Co₃Pt₅ (P4/mmm), (110) facet, thickness t = 3.8 Å / r²SCAN+SOC / net spin moment 1.08 μB/atom
GaNb3N4 (Pm-3m) / DFT (PBEsol) / net spin moment 0.00 μB/atom
Au₈Cu₂Ni (C2/m) / DFT (r2SCAN) / net spin moment 0.00 μB/atom
Ca₂CoO₃ (P3̄m1), at the lattice parameters of Ca₂MnO₃ / hybrid DFT (HSE06) / net spin moment 0.50 μB/atom
F₆Mn₂Na₄O₇P₂ (P2/c) / r²SCAN+U / net spin moment 0.00 μB/atom
FePt₅ (Cmmm) / r²SCAN+rVV10 / net spin moment 0.86 μB/atom
La2MnAl3 (P63/mmc) / DFT (r2SCAN) / net spin moment 0.00 μB/atom
shandite-type In₂Ni₃S₂ / r²SCAN+rVV10 / net spin moment 0.00 μB/atom